First-principles data

LaNiRhAsP (P4/nmm) / r²SCAN / Ni NQCC (absolute value) 2.14 MHz / highest ν_NQR(Ni) 1.07 MHz / electric field gradient V_zz at Rh -5.15 ×10²¹ V/m² / asymmetry parameter η of the Rh EFG tensor 0.00 / electric field gradient V_zz at As -12.5 ×10²¹ V/m² / asymmetry parameter η of the As EFG tensor 0.00
LiCr₂IO₆ (R3) / HSE / formation energy per atom -1.52 eV/atom
Ni4FeGeO8 (R3m) / r2SCAN+U / magnetic moment 0.14 Bohr magnetons per atom
Cu₂ZnMn(AsO₄)₂ (C2/m), start: HSE06 / spin-polarised G₀W₀@HSE06 / energy of the lowest unoccupied d state relative to the CBM (G0W0 on HSE06) 3.67 eV